When Ba2PSbO6 [No. 225] is calculated with GAM, the unit cell volume is 546.1 Å³ and the number of atoms in the cell is 40.
We ran r2SCAN on Ba3AsTe [No. 70] and found that its unit cell volume (Z = 16) is 3949 Å³.
When TaNbO5 [No. 6] is calculated with LDA, the volume of the conventional unit cell is 93.15 Å³ and the number of atoms in the cell is 7.
We ran rSCAN on W4ZnGeC2 [P-6m2] and found that its cell volume is 105.4 Å³, its number of formula units Z is 1 and its volume per atom is 13.18 Å³.
When MgTaIr2 [No. 123] is calculated with PBEsol, the unit-cell volume is 61.74 Å³ and the number of atoms in the cell is 4.
When SrRuCdH6 [R3m] is calculated with HSE06, the cell volume (hexagonal axes) is 301.6 Å³ and the number of atoms in the cell is 27.
We ran r2SCAN on MnCoAl2 [No. 123] (remark: doubtful) and found that its cell volume is 50.19 Å³, its number of formula units Z is 1 and its volume per atom is 12.55 Å³.
When Na2SrSnBr6 [R3] is calculated with PET-OMAD-S (machine-learned potential), the cell volume V (hexagonal axes, Z = 3) is 976.3 Å³ and the volume per atom is 32.54 Å³.
When huntite-type neodymium aluminum borate is calculated with r2SCANh, the cell volume (hexagonal axes) is 548.4 Å³ and the number of atoms in the cell is 60.
We ran WC on fluorite-type cobalt disilicide [No. 225] and found that its volume of the conventional unit cell is 152.0 Å³ and its number of atoms in the cell is 12.
When Mg2Hg2Se3Te [No. 160] is calculated with vdW-DF3-opt2, the volume of the conventional unit cell (hexagonal axes, 24 atoms) is 714.7 Å³ and the volume per atom is 29.78 Å³.
We ran r2SCAN+rVV10 on neon [No. 225] and found that its volume of the unit cell is 65.20 Å³, its number of atoms in the cell is 4 and its volume per atom is 16.30 Å³.
When Bi2Nb2Te3Se5 [No. 6] is calculated with LDA, the cell volume is 331.5 Å³, the number of formula units Z is 1 and the volume per atom is 27.63 Å³.
We ran PBE on AlGaN2 [No. 166] and found that its volume of the unit cell (hexagonal axes) is 109.1 Å³ and its number of formula units Z is 3.
When Sr3S2Te [No. 164] is calculated with r2SCAN, the cell volume V is 184.6 Å³ and the number of formula units Z is 1.
When AuCdAlTe3 [No. 8] is calculated with PBEsol, the unit cell volume is 373.5 Å³, the number of atoms in the cell is 12 and the volume per atom is 31.13 Å³.